PbO (P213) / r²SCAN+rVV10 / elastic shear modulus 20.1 GPa / tensile modulus 51.2 GPa
Al2Ti (P4/nmm) / DFT (r2SCAN) / magnetization M 0.00 μ_B/atom
Fe4Li2GeAs3 (P4mm) / DFT (r2SCAN) / ΔH_f -0.16 eV atom⁻¹
Na2CuP (Cmcm) / DFT (r2SCAN) / mass density 3.02 g/cm³ / energy relative to the most stable decomposition products -41 meV/atom
AlCu2Ru (F-43m) / DFT (r2SCAN) / volume per atom 12.6 Å³ per atom
Ti2CuRh (P4/mmm) / DFT (PBEsol) / Debye characteristic temperature from elastic data 319.0 K
K2NiMnCl6 (P4/mbm) / r²SCAN+U+rVV10 / mass density 2.91 g/cm³
LiB (P6/mmm) / r²SCAN+rVV10 / volume per atom 11.3 Å³ per atom